Within r²SCAN, tetragonal CoIr2 (I4/mmm) is found to have a magnetic moment per atom of 0.00 μB per atom. Within r²SCAN, TaW3C3 (Pm-3m) is found to have a magnetic moment per atom of 0.00 μB per atom. Within r²SCAN, monoclinic Co2Al4O9 (C2/m) is found to have a magnetic moment per atom of 0.00 μB per atom. Within r²SCAN, cubic Ta3Fe (Pm-3n) is found to have a magnetic moment per atom of 0.00 μB per atom. tetragonal CoGaGe (P4/nmm) was studied in LDA (remark: doubtful: the smearing may have much effect on the result), where its magnetic moment per atom equals 0.00 μB per atom. Within GGA-PBEsol, Cu2NiSiS4 (I-42m) (remark: not the ground state) is found to have a magnetic moment per atom of 0.11 μB per atom. orthorhombic Co2Ru5 (Cmcm) was studied in r²SCAN (remark: the magnetic order is undecided), where its magnetic moment per atom equals 0.55 μB per atom. monoclinic BiInS2 (C2/m) was studied in r2SCAN+rVV10, where its magnetic moment per atom equals 0.00 μB per atom. Within r²SCAN, orthorhombic CaScHf2N4 (Imma) is found to have a magnetic moment per atom of 0.00 μB per atom. Within r²SCAN, rhombohedral MgGa2GeN4 (R-3) is found to have a magnetic moment per atom of 0.00 μB per atom. orthorhombic Mg2OSe (Pmmn) was studied in HSE, where its magnetic moment per atom equals 0.00 μB per atom. Within r2SCAN+rVV10, monoclinic Fe2PdS4 (P2/c) is found to have a magnetic moment per atom of 0.00 μB per atom. rhombohedral CsCrTe2 (R3m) ((0001) biaxial strain, ε = +1%) was studied in r²SCAN, where its magnetic moment per atom equals 0.75 μB per atom. chalcopyrite copper iron sulfide was studied in r2SCAN+D4 (remark: in its own antiferromagnetic order), where its magnetic moment per atom equals 0.00 μB per atom. triclinic Sr16AcBi7Sc7PaO48 (P1) was studied in HSE, where its magnetic moment per atom equals 0.00 μB per atom. hexagonal Mn4ZnGaN2 (P-6m2) was studied in r2SCAN+rVV10, where its magnetic moment per atom equals 1.38 μB per atom. Within r²SCAN, an orthorhombic FeIr2Rh(1 1 0) slab (Pmm2) (film thickness 4.3 Å) (remark: not the ground state) is found to have a magnetic moment per atom of 0.83 μB per atom. theta-manganese mononitride (uniaxial strain ε = +3% along [110]) was studied in GGA-PBEsol, where its magnetic moment per atom equals 0.00 μB per atom. monoclinic bismuth orthoborate (BiBO3) (P2_1/c) was studied in r²SCAN, where its magnetic moment per atom equals 0.00 μB per atom. cubic MnGa4 (Im-3m) ((001) biaxial strain, ε = -1%) was studied in OFR2, where its magnetic moment per atom equals 0.00 μB per atom. VAu3 (Pm-3m) (on the lattice of VRh3) was studied in vdW-DF-C09, where its magnetic moment per atom equals 0.85 μB per atom. triclinic RbCrTiV2O8 (P-1) was studied in r2SCAN+U, where its magnetic moment per atom equals 0.38 μB per atom. Within r²SCAN, Mn2Pd3Ge (C2/m) is found to have a magnetic moment per atom of 0.00 μB per atom. Within r²SCAN, the (001) surface of V2Pd3 (Cmcm) (6.5 Å film) is found to have a magnetic moment per atom of 0.93 μB per atom.